Calculated properties

formula & theory & remark & total spin moment [μB/formula unit] \\
\hline
trirutile NiO$_6$Ta$_2$ & r2SCANh & in its own antiferromagnetic order & 0.00 \\